formula & space group & case & functional & remark & result & experiment \\
\hline
RbNF6 & R-3 & - & DFT (r2SCAN) & - & isochoric heat capacity (50 K) 53.6 J/(mol K); isochoric heat capacity (100 K) 81.6 J/(mol K); isochoric heat capacity (200 K) 130.4 J/(mol K); isochoric heat capacity (298 K) 157.6 J/(mol K); isochoric heat capacity (600 K) 186.4 J/(mol K); isochoric heat capacity (1000 K) 194.4 J/(mol K) & - \\
orthorhombic LiSi$_{3}$P$_{3}$ & Pbam, No. 55 & - & a learned potential, harmonic, on a structure that the potential relaxed and DFT didn't & - & ratio of the lowest phonon gap's upper edge to its lower (1 if there is no gap) by a learned potential 1; zero-point energy by a learned potential 56.8 meV per atom; vibrational entropy at 298 K by a learned potential 146.3 J/(mol K) & - \\
trigonal Al$_{6}$RhIrNb$_{4}$ & P-3m1, No. 164 & - & PBEsol+DMFT & - & electronic heat capacity coefficient γ 20.47 mJ/(mol K²) & - \\
tetragonal ScYS$_{2}$ & P4/mmm, No. 123 & - & DFT (LDA) & - & mean linear thermal expansion coefficient at 300 K 11.57 10⁻⁶/K; mean Grüneisen parameter at 300 K 1.898; heat capacity at constant pressure at 300 K 93.24 J/(mol K); entropy at 298.15 K 112.36 J/(mol K) & - \\
trigonal AlInPAs & P3m1, No. 156 & - & DFT-PBEsol & - & entropy at 298.15 K 120.88 J/(mol K) & - \\
Ni5Ag & Cmmm & on the lattice of Ni5In & PBEsol+DMFT & - & electronic heat capacity coefficient γ 152.94 mJ/(mol K²) & - \\
cubic Mg$_{2}$Ca$_{6}$O & Fm-3m, No. 225 & - & DFT-PBEsol & - & lowest optical phonon at the zone centre (negative if imaginary) 41.68 cm⁻¹; mean linear thermal expansion coefficient at 300 K 20.79 10⁻⁶/K; mean Grüneisen parameter at 300 K 1.329; heat capacity at constant pressure at 300 K 225.18 J/(mol K); entropy at 298.15 K 322.11 J/(mol K) & - \\
monoclinic Al$_{2}$GaScS$_{6}$ & C2/c, No. 15 & - & DFT (r2SCAN) & - & vibrational entropy (50 K) 23 J/(mol K); vibrational entropy (100 K) 78 J/(mol K); vibrational entropy (200 K) 184 J/(mol K); vibrational entropy (298 K) 266 J/(mol K); vibrational entropy (600 K) 427 J/(mol K); vibrational entropy (1000 K) 552 J/(mol K) & - \\
amorphous As$_{0.31}$Te$_{0.11}$Se$_{0.58}$ & - & - & r²SCAN+rVV10 & a learned potential made the glass & vibrational entropy at 300 K 5.24 k_B per atom; zero-point energy 24.6 meV/atom & - \\
tetragonal CuNi$_{4}$ & I4/m, No. 87 & - & DFT (r2SCAN) & - & energy above hull 35 meV/atom; cohesive energy 4.47 eV/atom; states at Fermi level 0.94 per eV per atom; unenhanced Sommerfeld coefficient 11.10 mJ/(mol K²); density 9.28 g/cm³ & - \\
Ag$_{9}$In$_{4}$ with 7 of 36 Ag atoms replaced by Cu and 3 of 16 In atoms by Al & - & - & DFT (r2SCAN) & - & volume change on forming from the elements -6.19 %; heat of formation -0.0534 eV/atom; energy above competing phases 0.035 eV/atom & - \\
tetragonal Fe$_{8}$V & I4/mmm, No. 139 & - & DFT (r2SCAN) & - & energy above hull 11 meV/atom; cohesive energy 4.73 eV/atom; states at Fermi level 0.55 per eV per atom; unenhanced Sommerfeld coefficient 11.70 mJ/(mol K²); density 7.80 g/cm³ & - \\
orthorhombic BaB$_{5}$O$_{7}$F$_{3}$ & Cmc2$_{1}$, No. 36 & - & DFT (r2SCAN) & - & isochoric heat capacity (50 K) 42 J/(mol K); isochoric heat capacity (100 K) 90 J/(mol K); isochoric heat capacity (200 K) 163 J/(mol K); isochoric heat capacity (298 K) 222 J/(mol K); isochoric heat capacity (600 K) 323 J/(mol K); isochoric heat capacity (1000 K) 366 J/(mol K) & - \\
tetragonal AlZn$_{2}$AgS$_{4}$ & I-42m, No. 121 & - & DFT (r2SCAN) & - & isochoric heat capacity (50 K) 51.2 J/(mol K); isochoric heat capacity (100 K) 101.6 J/(mol K); isochoric heat capacity (200 K) 156.8 J/(mol K); isochoric heat capacity (298 K) 177.6 J/(mol K); isochoric heat capacity (600 K) 193.6 J/(mol K); isochoric heat capacity (1000 K) 197.6 J/(mol K) & - \\
trigonal Bi$_{2}$CaO$_{6}$ & P-31m, No. 162 & - & DFT (r2SCAN) & - & lowest optical phonon at the zone centre (negative if imaginary) 73.99 cm⁻¹; mean linear thermal expansion coefficient at 300 K 7.759 10⁻⁶/K; mean Grüneisen parameter at 300 K 0.848; heat capacity at constant pressure at 300 K 179.46 J/(mol K); entropy at 298.15 K 196.83 J/(mol K) & - \\
tetragonal In$_{2}$Pd$_{8}$Se & P4/mmm, No. 123 & - & DFT (r2SCAN) & - & isochoric heat capacity (50 K) 107 J/(mol K); isochoric heat capacity (100 K) 205 J/(mol K); isochoric heat capacity (200 K) 253 J/(mol K); isochoric heat capacity (298 K) 265 J/(mol K); isochoric heat capacity (600 K) 272 J/(mol K); isochoric heat capacity (1000 K) 274 J/(mol K) & - \\
hexagonal Pt$_{2}$LaB & P6$_{2}$22, No. 180 & - & DFT (r2SCAN) & - & vibrational entropy (50 K) 25.2 J/(mol K); vibrational entropy (100 K) 62.8 J/(mol K); vibrational entropy (200 K) 113.6 J/(mol K); vibrational entropy (298 K) 147.6 J/(mol K); vibrational entropy (600 K) 212.8 J/(mol K); vibrational entropy (1000 K) 262.4 J/(mol K) & - \\
FeSi & Pm-3m & +0.5% biaxial strain in the (111) plane & PBEsol+DMFT & - & electronic heat capacity coefficient γ 1.932 mJ/(mol K²) & FeSi (cubic, P213): Sommerfeld coefficient 5.1 mJ/(mol K²) (linear term below 0.1 K, from defect-induced carriers) \\
tetragonal Mn$_{3}$MoTi$_{2}$(110) surface & P4/mmm, No. 123 & 6.2-Å-thick slab & PBEsol+DMFT & - & electronic heat capacity coefficient γ 46.416 mJ/(mol K²) & - \\
orthorhombic ZnCu$_{2}$Pd$_{6}$ & Fmmm, No. 69 & - & PBEsol+DMFT & - & electronic heat capacity coefficient γ 12.528 mJ/(mol K²) & - \\
CdInSbS & R3m & - & r²SCAN+rVV10 & - & isochoric heat capacity (50 K) 41.2 J/(mol K); isochoric heat capacity (100 K) 70.4 J/(mol K); isochoric heat capacity (200 K) 90.0 J/(mol K); isochoric heat capacity (298 K) 95.2 J/(mol K); isochoric heat capacity (600 K) 98.4 J/(mol K); isochoric heat capacity (1000 K) 99.2 J/(mol K) & - \\
Y5Pd6 & Cmmm & - & DFT (r2SCAN) & - & energy above hull 53 meV/atom; cohesive energy 4.99 eV/atom; states at Fermi level 0.63 per eV per atom; unenhanced Sommerfeld coefficient 16.3 mJ/(mol K²); density 7.46 g/cm³ & - \\
monoclinic Pt$_{6}$PdNi$_{8}$ & C2/m, No. 12 & - & DFT (r2SCAN) & - & energy above hull 33 meV/atom; cohesive energy 5.11 eV/atom; states at Fermi level 0.90 per eV per atom; unenhanced Sommerfeld coefficient 31.8 mJ/(mol K²); density 14.89 g/cm³; formation energy with spin-orbit coupling -0.075 eV/atom & - \\
orthorhombic MnMgP & Pnma, No. 62 & - & DFT (r2SCAN) & - & energy above hull 65 meV/atom; cohesive energy 3.35 eV/atom; states at Fermi level 0.32 per eV per atom; unenhanced Sommerfeld coefficient 2.25 mJ/(mol K²); density 3.99 g/cm³ & - \\
tetragonal Zn$_{3}$TiZr$_{12}$ & P4/mmm, No. 123 & - & DFT (r2SCAN) & - & energy above hull 50 meV/atom; cohesive energy 4.91 eV/atom; states at Fermi level 0.93 per eV per atom; unenhanced Sommerfeld coefficient 35.2 mJ/(mol K²); density 6.66 g/cm³ & - \\
tetragonal InMnCuSe$_{3}$ & P-4, No. 81 & - & a learned potential, harmonic, on a structure that the potential relaxed and DFT didn't & - & ratio of the lowest phonon gap's upper edge to its lower (1 if there is no gap) by a learned potential 1.06; zero-point energy by a learned potential 27.0 meV per atom; vibrational entropy at 298 K by a learned potential 231.6 J/(mol K) & - \\
orthorhombic SnSi$_{4}$C$_{5}$ & Imm2, No. 44 & - & PET-OMAD-S (machine-learned potential) & - & lowest optical phonon at the zone centre (negative if imaginary) 144.1 cm⁻¹; mean linear thermal expansion coefficient at 300 K 2.705 10⁻⁶/K; mean Grüneisen parameter at 300 K 0.718; heat capacity at constant pressure at 300 K 149.1 J/(mol K); entropy at 298.15 K 113.5 J/(mol K) & - \\
trigonal Ni$_{2}$AgRu$_{3}$ & P3m1, No. 156 & - & PBEsol+DMFT & - & electronic heat capacity coefficient γ 22.752 mJ/(mol K²) & - \\
orthorhombic Ba$_{2}$Se$_{3}$ & Cmc2$_{1}$, No. 36 & - & r²SCAN+rVV10 & - & vibrational entropy (50 K) 48.0 J/(mol K); vibrational entropy (100 K) 108.5 J/(mol K); vibrational entropy (200 K) 186.0 J/(mol K); vibrational entropy (298 K) 234.0 J/(mol K); vibrational entropy (600 K) 320.5 J/(mol K); vibrational entropy (1000 K) 384.0 J/(mol K) & - \\
CuBi with 6 of 12 Cu atoms replaced by Ni and 1 of 12 Bi atoms by Zn & - & - & DFT (r2SCAN) & it fails the test of stability & volume change on forming from the elements -8.98 %; heat of formation 0.0515 eV/atom; energy above competing phases 0.073 eV/atom & - \\
monoclinic GaPt$_{3}$Mn$_{2}$ & C2/m, No. 12 & - & DFT (r2SCAN) & - & energy above hull 23 meV/atom; cohesive energy 5.11 eV/atom; states at Fermi level 0.24 per eV per atom; unenhanced Sommerfeld coefficient 3.48 mJ/(mol K²); density 14.41 g/cm³; formation energy with spin-orbit coupling -0.693 eV/atom & - \\
orthorhombic Sc$_{4}$As$_{3}$S & Cmmm, No. 65 & - & DFT (r2SCAN) & - & energy above hull 3 meV/atom; cohesive energy 5.21 eV/atom; states at Fermi level 0.23 per eV per atom; unenhanced Sommerfeld coefficient 4.40 mJ/(mol K²); density 4.57 g/cm³ & - \\